First-principles data

* Ba3Sr2Ge3 [Ima2]: r2SCAN meta-GGA electronic DOS g(EF) 0.366 per eV per atom
* intermetallic Th2ReOs3 [No. 63]: r2SCAN meta-GGA electronic DOS g(EF) 0.69 per eV per atom
* rock-salt silver monoxide: r2SCAN meta-GGA electronic DOS g(EF) 0.658 per eV per atom